{"compound": "In2TeSe2", "space_group": "No. 109", "system": "V(Se) defect, in the growth regime where the defect forms most readily", "method": "r2SCAN+rVV10 with HSE06 band edges", "formation energy for E_F in the middle of the band gap [eV]": 1.32}
{"compound": "K3AlAs2", "space_group": "P-1", "system": "thulium-on-potassium substitution, 2i site, fractional coordinates 0.46, 0.42, 0.31, growth regime where this defect forms most readily", "method": "r2SCAN+rVV10 with HSE06 band edges", "remark": "further charges may be stable", "formation energy for E_F in the middle of the band gap [eV]": 1.23}